Simulation summary

According to GGA-PBEsol, InGaAlAs3 [C2221] has a softest optical mode frequency at q = 0 (negative if unstable) of 54.44 cm^-1.
At the HSE level, SrCu2SiS4 [I-42m] shows an elastic tensor component C13 of 51.08 GPa, an elastic tensor component C33 of 51.94 GPa, an elastic tensor component C44 of 30.19 GPa, a νH of 0.334, a longitudinal wave velocity of the polycrystalline aggregate of 4.795 km/s and an aggregate shear-wave velocity VS of 2.393 km/s.
At the HSE level, elpasolite Cs2NaHoCl6 shows a high-frequency dielectric constant ε∞ of 2.67, an optical refractive index of 1.63, a birefringence Δn of 0.000, a sub-bandgap reflectance of 0.058 and an αe of 25.5 Å³ per formula unit.
According to r²SCAN, beta-LiGaO2 has a calculated Eg of the non-polar reference phase of 3.70 eV.